DFT-r2SCAN gives monoclinic ordered Mg₀.₁₂₅Zn₀.₈₇₅O in Cm, No. 8 a band edge's slope at 300 K (valence edge at a fixed lattice) of 0.18 meV/K, a band edge's zero point shift (valence edge at a fixed lattice) of 158 meV and a band edge's shift at 300 K (valence edge at a fixed lattice) of 185 meV.

DFT-r2SCAN gives rhombohedral HgP₂ in R3m, No. 160 a band edge's slope at 300 K (conduction edge at a fixed lattice) of -0.13 meV/K, a band edge's zero point shift (conduction edge at a fixed lattice) of -44 meV and a band edge's shift at 300 K (conduction edge at a fixed lattice) of -63 meV.

DFT-r2SCAN gives cubic ordered GaAs₀.₈₇₅P₀.₁₂₅ in F4̄3m, No. 216 a band edge's slope at 300 K (conduction edge at a fixed lattice) of -0.12 meV/K, a band edge's zero point shift (conduction edge at a fixed lattice) of -16 meV and a band edge's shift at 300 K (conduction edge at a fixed lattice) of -44 meV.

DFT-r2SCAN gives hexagonal gallium(II) telluride in P6₃/mmc, No. 194 a band edge's slope at 300 K (valence edge at a fixed lattice) of 0.01 meV/K, a band edge's zero point shift (valence edge at a fixed lattice) of 10 meV and a band edge's shift at 300 K (valence edge at a fixed lattice) of 9 meV.

DFT-r2SCAN predicts that tetragonal ordered Ga₀.₅Al₀.₅Sb in P4̄m2, No. 115 has a band edge's slope at 300 K (conduction edge at a fixed lattice) of -0.13 meV/K, a band edge's zero point shift (conduction edge at a fixed lattice) of -13 meV and a band edge's shift at 300 K (conduction edge at a fixed lattice) of -44 meV.

DFT-r2SCAN predicts that CaGe2O5 in Pbam has a band edge's slope at 300 K (conduction edge at a fixed lattice) of -0.21 meV/K, a band edge's zero point shift (conduction edge at a fixed lattice) of -171 meV and a band edge's shift at 300 K (conduction edge at a fixed lattice) of -201 meV.

DFT-r2SCAN gives orthorhombic magnesium heptaboride in Imma, No. 74 a band edge's slope at 300 K (valence edge at a fixed lattice) of 0.24 meV/K, a band edge's zero point shift (valence edge at a fixed lattice) of 144 meV and a band edge's shift at 300 K (valence edge at a fixed lattice) of 187 meV.

DFT-r2SCAN predicts that tetragonal AIS has a band edge's slope at 300 K (conduction edge at a fixed lattice) of -0.08 meV/K, a band edge's zero point shift (conduction edge at a fixed lattice) of -28 meV and a band edge's shift at 300 K (conduction edge at a fixed lattice) of -42 meV.